With OFR2, we obtain for Ge₄S₅Se₃ (Pm) (lattice parameters set to Pt₄S₅Se₃ values) a density of states within about 0.4 eV of the Fermi energy of 0.191 states/eV per atom.
Calculations on VP2O6F2 (P-3) with mBEEF yield a density of states within about 0.4 eV of the Fermi energy of 0.221 states/eV per atom, a spin polarization around the Fermi energy of 100 % and a largest local magnetic moment (spin contribution) of 1.124 μB.
With hybrid DFT (HSE06), we obtain for Zr3Ti3Ge2Si (P-62m) a density of states within about 0.4 eV of the Fermi energy of 0.461 states/eV per atom.
Calculations on Ge substituting for Al (Ge_Al) in AlWNbC (P3̄m1) (substituted fraction x = 1/8) with r2SCAN-L yield a density of states within about 0.4 eV of the Fermi energy of 0.454 states/eV per atom.
With AM05, we obtain for Sn₂Ru₃CoMn₂ (Fmmm) a density of states within about 0.4 eV of the Fermi energy of 0.690 states/eV per atom, a spin polarization around the Fermi energy of 44.01 % and a largest local magnetic moment (spin contribution) of 3.261 μB.
With hybrid DFT (HSE06), we obtain for a neutral vacant Ca site (Va_Ca) in GaCu₄Ca₂Si₃ (P4̄m2) (cell size N_atoms = 30) a density of states within about 0.4 eV of the Fermi energy of 0.351 states/eV per atom.
Calculations on a neutral Te self-interstitial (Teᵢ) in La₄CaTe₅ (I4/m) (cell size N_atoms = 30) with SOGGA yield a density of states within about 0.4 eV of the Fermi energy of 0.546 states/eV per atom.
Calculations on Sn substituting for Si (Sn_Si) in CsCl-type FeSi (substituted fraction x = 1/16) with hybrid DFT (HSE06) yield a density of states within about 0.4 eV of the Fermi energy of 0.082 states/eV per atom.
With r2SCAN-L, we obtain for USTe (P4/nmm) a density of states within about 0.4 eV of the Fermi energy of 0.829 states/eV per atom, a spin polarization around the Fermi energy of 92.03 % and a largest local magnetic moment (spin contribution) of 2.072 μB.
Calculations on GaAl6N4As3 (R3m) with DFT-PBEsol yield a density of states within about 0.4 eV of the Fermi energy of 0.186 states/eV per atom.
With r2SCAN-L, we obtain for MoSSe (Pnma) a density of states within about 0.4 eV of the Fermi energy of 0.440 states/eV per atom.
With DFT (r2SCAN), we obtain for InAl₃Zn₄La₄ (Pm) (-1.5% uniaxial deformation along [100]) a density of states within about 0.4 eV of the Fermi energy of 0.523 states/eV per atom, an E_strain of 1.417 meV per atom and a uniaxial tensile stress (negative in compression) of -1.310 GPa.
Calculations on Hg substituting for Ga (Hg_Ga) (13-fold site) in Ga₃Co₂V (P4/mmm) (substituted fraction x = 1/12) with hybrid DFT (HSE06) yield a density of states within about 0.4 eV of the Fermi energy of 0.298 states/eV per atom.
With DFT (LDA), we obtain for MoTi₃Si₄C₈ (R3m) (at 1.5 GPa) a density of states within about 0.4 eV of the Fermi energy of 0.239 states/eV per atom.
Calculations on a neutral Sb antisite on the As site (Sb_As) in Y₈SbAs₃Te₄ (R3̄m) (cell size N_atoms = 32) with DFT-PBEsol yield a density of states within about 0.4 eV of the Fermi energy of 0.368 states/eV per atom.
With optB88-vdW, we obtain for SnIn₁₅Rh₄Ca₄ (Amm2) a density of states within about 0.4 eV of the Fermi energy of 0.270 states/eV per atom.